DFT results

Fe8Zr3Mg [R3m] by r2SCAN meta-GGA → Bader partial charge averaged over Mg sites 1.55 e, Bader partial charge averaged over Zr sites 1.31 e, Bader partial charge averaged over Fe sites -0.69 e
CsMnF4·2H2O [C2/c] by r2SCAN+U → electron density-of-states effective mass 15 m_e, electron effective density of states (Nc) at 300 K 1.5e+21 cm⁻³, ΔE to next CB (same spin) 0.00 eV, energy separation to the opposite-spin conduction band minimum 1.97 eV, hole mass 16 m_e, m_dh* 8.1 m_e
ordered In0.625Ga0.375Bi [C2/m] by HSE06 hybrid DFT → E_form 0.09 eV atom⁻¹
stannite ZnCu2GeS4 [I-42m] by DFT (PBEsol) → lowest optical phonon frequency at Γ (imaginary shown as negative) 80.14 cm⁻¹